Simulation summary

SevenNet-l3i5 (machine-learned potential) predicts that MgOsO₃ (R3̄, no. 148) (remark: doubtful: it relaxed to a cell whose proportions differ from the given one's by over 8%) has a unit-cell volume (hexagonal axes) of 330.9 Å³ and a number of formula units Z of 6.
PBE predicts that CrCl₂ (Pnnm, no. 58) has a unit-cell volume of 154.2 Å³, a number of atoms in the cell of 6 and a volume per atom of 25.70 Å³.
r2SCAN+rVV10 gives ZnBe₃Se₄ (Cm, no. 8) a unit-cell volume (16 atoms) of 293.4 Å³ and a volume per atom of 18.34 Å³.
TPSS predicts that chalcopyrite MgSiN₂ has a unit-cell volume of 171.2 Å³ and a number of atoms in the cell of 16.
r2SCAN0 gives Sc₂Al (P6₃/mmc, no. 194) a unit-cell volume (6 atoms) of 127.7 Å³.
PBEsol gives KScSiO₄ (P6₃, no. 173) a unit-cell volume (14 atoms) of 235.0 Å³.
HSE06 predicts that beta-MoB (Cmcm) has a unit-cell volume of 81.18 Å³ and a number of atoms in the cell of 8.
r2SCAN predicts that Zr₄Ru₃Ir (Pmmm, no. 47) has a unit-cell volume of 139.4 Å³ and a number of formula units Z of 1.
optPBE-vdW gives SrCd₂O₃ (P3̄m1, no. 164) a unit-cell volume of 89.34 Å³ and a number of formula units Z of 1.
LDA predicts that BaTeSe₂ (P4mm, no. 99) has a unit-cell volume (Z = 1) of 117.9 Å³.
r2SCAN+U+rVV10 gives Cu5MgCl12 (C2/m) a unit-cell volume of 761.8 Å³ and a number of atoms in the cell of 36.
MACE-MPA-0 (machine-learned potential) predicts that Ba₂SrBi₂ (P3̄m1, no. 164) has a unit-cell volume of 231.2 Å³, a number of formula units Z of 1 and a volume per atom of 46.25 Å³.
PBE predicts that TaRh₂ (Pnma, no. 62) has a unit-cell volume of 183.6 Å³ and a number of atoms in the cell of 12.
PET-OMat-S (machine-learned potential) gives WAg (Pm3̄m, no. 221) a unit-cell volume (Z = 1) of 33.21 Å³ and a volume per atom of 16.60 Å³.
r2SCAN gives In₂O (Cccm, no. 66) a unit-cell volume (12 atoms) of 270.1 Å³.
r2SCAN predicts that Rb₂TlCl₅ (I4mm, no. 107) has a unit-cell volume (Z = 2) of 546.8 Å³.
SevenNet-0 (machine-learned potential) gives MgSb2O6 (P-421m) a unit-cell volume (18 atoms) of 215.9 Å³.
PET-OMAD-S (machine-learned potential) predicts that K₂PtBr₄ (P4/mmm, no. 123) has a unit-cell volume of 231.7 Å³ and a number of formula units Z of 1.
HSE06 predicts that TiMoRu₂ (Cmcm, no. 63) has a unit-cell volume of 229.5 Å³ and a number of formula units Z of 4.
GFN1-xTB (tight binding) gives Ga₄P₃Bi (P4̄m2, no. 115) a unit-cell volume (8 atoms) of 205.5 Å³.
Stillinger-Weber (force field) predicts that Cd₂HgZnS₄ (P1, no. 1) has a unit-cell volume of 377.4 Å³ and a number of formula units Z of 2.
PBEsol gives Zr3W3Al2C4 (P3m1) a unit-cell volume (12 atoms) of 161.6 Å³.
MACE-MPA-0 (machine-learned potential) predicts that RuCo4Cu (C2/m) has a unit-cell volume of 140.6 Å³ and a number of atoms in the cell of 12.
r2SCAN gives Li₆CuB₄O₁₀ (P1, no. 1) a unit-cell volume of 194.5 Å³ and a number of atoms in the cell of 21.
r2SCAN gives Sc4NiBi2 (I4/mcm) a unit-cell volume (Z = 4) of 660.5 Å³.
r2SCAN+rVV10 gives Na₂Y₂BiTe₂ (P3̄m1, no. 164) a unit-cell volume of 211.5 Å³ and a number of formula units Z of 1.
r2SCAN gives Ba₃Nb₂TiO₉ (P3̄m1, no. 164) a unit-cell volume (15 atoms) of 201.9 Å³ and a volume per atom of 13.46 Å³.
PET-OMAD-S (machine-learned potential) predicts that Nb₂AsP (Cm, no. 8) has a unit-cell volume of 393.3 Å³ and a number of atoms in the cell of 24.
SevenNet-0 (machine-learned potential) predicts that YO2 (C2/m) has a unit-cell volume (12 atoms) of 158.4 Å³.
PBE gives LaPd (Cmcm, no. 63) a unit-cell volume of 207.4 Å³ and a number of formula units Z of 4.
r2SCAN predicts that Sn₄Ge₄SeSTe₆ (P1̄, no. 2) has a unit-cell volume of 450.6 Å³ and a number of atoms in the cell of 16.
LDA gives Si (P4₃2₁2, no. 96) a unit-cell volume of 212.0 Å³ and a number of atoms in the cell of 12.